First-principles data

## SnGe2SiO8 in C2
DFT-PBEsol results
unit cell volume (24 atoms): 366.9 Å³
volume per atom: 15.29 Å³

## cubic spinel cobalt ferrite
r2SCAN+U results
volume of the conventional unit cell (56 atoms): 604.2 Å³
volume per atom: 10.79 Å³